{"compound": "PbGeO3", "space_group": "R-3, No. 148", "expt.": "PbGeO3 (phase not stated): density 6.54 g/cm³ (single crystal)", "method": "r2SCAN meta-GGA", "energy above hull [meV/atom]": 0.0, "cohesive energy [eV/atom]": 4.69, "density [g/cm³]": 6.35, "formation energy with spin-orbit coupling [eV/atom]": -1.586}
{"compound": "CsNbO3", "space_group": "R3m", "method": "r²SCAN+D3(BJ)-ATM", "remark": "without LO-TO splitting", "top optical phonon [cm-1]": 673}
{"compound": "ordered Hf0.75Zr0.25O2", "space_group": "P-4m2, No. 115", "system": "-0.75% biaxial strain in the (100) plane", "method": "TM", "volume [Å³/atom]": 11}
{"compound": "Mg5In6Ga", "space_group": "Immm", "method": "r2SCAN meta-GGA", "width of hyperbolic range [eV]": 0.00, "mean interband ε2 from 800 to 2500 nm": 61}
{"compound": "monoclinic Sr2SiO4", "system": "iron replacing strontium, site 4e at 0.31 0.16 0.08, in the growth that favours it most", "method": "r²SCAN with HSE06 band edges", "formation energy with Fermi level in mid gap [eV]": 1.49}
{"compound": "Ba2OIF", "space_group": "Cmme, No. 67", "method": "r²SCAN + SOC", "valence spin splitting [meV]": 0.00, "valence spin splitting coefficient α [eV Å]": 0.00, "conduction spin splitting [meV]": 0.00, "conduction spin splitting coefficient α [eV Å]": 0.00}
{"compound": "TcRb2Br2Cl4", "space_group": "I4/mmm, No. 139", "method": "r²SCAN+rVV10 shifted to the HSE06 gap", "refractive index at long wavelengths": 1.95, "electronic permittivity": 3.78, "refractive index at 589 nm": 2.04, "birefringence at long wavelengths": 0.093, "birefringence at 589 nm": 0.129, "Abbe number": 12}
{"compound": "MoGdO5", "space_group": "P21/c, No. 14", "method": "HSE06 hybrid DFT", "calculated band gap [eV]": 3.8}
{"compound": "SrV(AsO4)2", "space_group": "C2/m", "method": "r²SCAN+U", "Curie Weiss temperature [K]": -12}
{"compound": "HgNaCl3", "space_group": "Pnma, No. 62", "method": "r²SCAN+rVV10 and r²SCAN", "strongest infrared line [cm-1]": 160, "strongest infrared line's intensity [km/mol]": 120, "total infrared intensity [km/mol]": 600, "highest polar longitudinal frequency [cm-1]": 346}
{"compound": "Sc2AsO", "space_group": "R-3m, No. 166", "method": "r2SCAN meta-GGA", "volume [Å³/atom]": 15}
{"compound": "scheelite-type RbTcO4", "space_group": "I41/a", "method": "r²SCAN shifted to the HSE06 gap", "refractive index at long wavelengths": 1.87, "electronic permittivity": 3.50, "refractive index at 589 nm": 1.92, "birefringence at long wavelengths": 0.006, "birefringence at 589 nm": 0.006, "Abbe number": 23}
{"compound": "CeLaN2I", "space_group": "P21/m, No. 11", "method": "r²SCAN+rVV10", "electron mass (at 3° from a) [m_e]": 8.8, "electron mass (along b) [m_e]": 13, "electron mass (at 3° from the normal to the ab plane) [m_e]": 15}
{"compound": "GaAu3Ca2", "space_group": "Fmmm, No. 69", "method": "r2SCAN meta-GGA", "states at the Fermi level per eV per atom of its element (Ca 3d)": 0.35, "states at the Fermi level per eV per atom of its element (Au 5d)": 0.074, "states at the Fermi level per eV per atom of its element (Ga 4s)": 0.054, "states at the Fermi level per eV per atom of its element (Ga 4p)": 0.99}
{"compound": "Rh5SrAs2", "space_group": "Immm, No. 71", "method": "r2SCAN meta-GGA", "mean Bader basin volume (Sr) [Å³]": 17.1, "mean Bader basin volume (Rh) [Å³]": 17.5, "mean Bader basin volume (As) [Å³]": 15.1}
{"compound": "Ti2MnSr3O9", "space_group": "P-3m1, No. 164", "system": "at 600 K", "method": "r²SCAN+U", "frequency below which heat is carried (50%) [cm-1]": 159, "frequency below which heat is carried (90%) [cm-1]": 391}
{"compound": "GeTiO4", "space_group": "Cc, No. 9", "system": "-2% biaxial strain in the (100) plane", "method": "HSE06 hybrid DFT", "lowest optical phonon at the zone centre (negative if imaginary) [cm⁻¹]": 22.58}
{"compound": "GaPtLa", "space_group": "Pnma, No. 62", "method": "r2SCAN meta-GGA", "absorption of a small sphere in water (400 to 700 nm) [μm²/μm³]": 19, "absorption of a small sphere in water (700 to 1350 nm) [μm²/μm³]": 5.3}
{"compound": "CaMnF6", "space_group": "R-3", "system": "(01-12) surface, ending in F over 2 F", "method": "r²SCAN+U", "filled surface states above valence top [eV]": 0.36, "tensile surface stress averaged over directions [N/m]": 0.2}
{"compound": "Gd4Ni2Zn3", "space_group": "P2/m", "method": "r2SCAN meta-GGA", "plasma frequency [eV]": 2.30, "rms Fermi velocity [×10⁵ m/s]": 2.73, "resistivity times mean free path [×10⁻¹⁶ Ω m²]": 28.1, "lowest plasma frequency [eV]": 2.10, "highest plasma frequency [eV]": 2.51, "resistivity times mean free path along best axis [×10⁻¹⁶ Ω m²]": 26.2}
{"compound": "ScMnSe3", "space_group": "R-3, No. 148", "method": "r2SCAN meta-GGA", "bulk modulus [GPa]": 66}
{"compound": "Co7Dy2B3", "space_group": "P6/mmm, No. 191", "system": "(10-11)-oriented surface, outermost layer B (out of CoB), subsurface 3 Co and, on the other side, outermost layer Co (out of CoB), subsurface Dy", "method": "r2SCAN meta-GGA", "mean surface energy [J/m²]": 2.46, "mean tensile surface stress averaged over directions [N/m]": 1.1}
{"compound": "Al8Fe2La", "space_group": "Pbam, No. 55", "method": "r2SCAN meta-GGA", "mean Bader charge (La) [e]": 1.21, "mean Bader charge (Fe) [e]": -3.97, "mean Bader charge (Al) [e]": 0.84}
{"compound": "Cu8Ge", "space_group": "I4/mmm, No. 139", "method": "revTPSS", "volume [Å³/atom]": 12}
{"compound": "Ba2BN2F", "space_group": "Pnma", "system": "Be on B's site", "method": "r²SCAN with HSE06 band edges", "unpaired electrons (charge 0)": 1, "unpaired electrons (charge -1)": 0.00}
{"compound": "ordered HfGa0.5Al1.5", "space_group": "R-3m, No. 166", "method": "PET-MAD-S 1.6 (machine-learned potential)", "lowest optical phonon at the zone centre (negative if imaginary) [cm⁻¹]": 117.4}
{"compound": "InCu2La5", "space_group": "I4/mcm, No. 140", "method": "r2SCAN meta-GGA", "net moment [μB/atom]": 0.1}
{"compound": "Pb3Hf2TiO9", "space_group": "P3m1", "method": "DFT (PBEsol)", "lowest optical phonon at the zone centre (negative if imaginary) [cm⁻¹]": 26.64, "mean electronic relative permittivity": 6.548, "long-wavelength refractive index (mean over directions)": 2.559, "birefringence (extraordinary less ordinary index)": -0.077}
{"compound": "Rb2PtSe2", "space_group": "Immm", "method": "r²SCAN+rVV10", "electron density of states mass [m_e]": 2.5, "effective density of conduction states at 300 K [per cm³]": 9.7e+19, "distance to the next conduction band [eV]": 2.07, "hole mass [m_e]": 1.4, "hole density of states mass [m_e]": 2.4, "effective density of valence states at 300 K [per cm³]": 9.3e+19}
{"compound": "Ce2NCl3", "space_group": "Ibam, No. 72", "method": "r²SCAN+U", "energy of formation [eV/atom]": -2.5}
{"compound": "La2AlSi", "space_group": "Pmc21", "system": "neutral Al-on-La antisite (7-fold site), 32-atom cell, from the pure elements", "method": "PET-MAD-S 1.6 (machine-learned potential)", "defect formation energy [eV]": 1.9}
{"compound": "ZrIr", "space_group": "Cmcm", "method": "r2SCAN meta-GGA", "states at the Fermi level [per eV per atom]": 0.64}